Calculations on Mn₂SiO₄ olivine with HSE yield a calculated smallest direct gap of 3.80 eV. With HSE, we obtain for Ba4AsSe2I (P2/m) a calculated smallest direct gap of 0.93 eV, a calculated E_g (with SOC) of 0.89 eV and a calculated smallest direct gap including spin–orbit coupling (SOC) of 0.89 eV.